Simulation summary

a-Al2O3 with a crystalline AgTa metal gate, interfacial oxygen 7 nm⁻²
functional: r²SCAN with HSE06 band edges
remark: a learned potential made the glass; doubtful
hole barrier: 3.991 eV

cubic LaTe(100) on top of orthorhombic ZrO2(100)
functional: r²SCAN+rVV10
shortest distance across: 2.30 Å
interface dipole: -0.67 eV